DFT results

## PbRu2S6 (P-31m)
hybrid DFT (HSE06) results
unit-cell volume: 165.1 Å³
number of formula units Z: 1

## AgTlSe (Pnma)
DFT (r2SCAN) results
volume of the conventional unit cell: 297.3 Å³
number of atoms in the cell: 12
volume per atom: 24.77 Å³

## Ti2Au2AlIn (P-4m2)
HSEsol+SOC results
unit cell volume (6 atoms): 113.8 Å³

## MgHgTe2 (I-42d)
DFT (r2SCAN) results
unit cell volume (16 atoms): 557.9 Å³

## Sc6Ir2B (P4/mmm)
DFT (r2SCAN) results
unit cell volume: 182.6 Å³
number of atoms in the cell: 9
volume per atom: 20.29 Å³

## GaO (gallium monoxide) (Immm)
DFT (LDA) results
unit cell volume (Z = 4): 106.1 Å³

## Ni5Sb4Se (P6_3/mmc)
DFT (r2SCAN) results
unit cell volume (Z = 2): 336.6 Å³
volume per atom: 16.83 Å³

## WZ aluminum arsenide
DFT-PBEsol results
unit cell volume (Z = 2): 91.34 Å³

## K6Mg3As4S12 (I-43d)
hybrid DFT (HSE06) results
volume of the unit cell: 2800 Å³
number of atoms in the cell: 100

## InAl3AsSb3 (R3m)
r2SCAN+rVV10 results
cell volume V (hexagonal axes): 692.9 Å³
number of atoms in the cell: 24
volume per atom: 28.87 Å³

## GeSiO4 (C2)
rigid-ion Morse (force field) results
cell volume V: 423.1 Å³
number of atoms in the cell: 24

## ZnSnS2 (P4mm)
rev-vdW-DF2 results
cell volume: 89.75 Å³
number of formula units Z: 1